DFT results

compound; space group; case; theory; surface energy γ [J/m2]
Mg1 N5 Zr4; I4/m; (310)-oriented surface; LDA; 1.7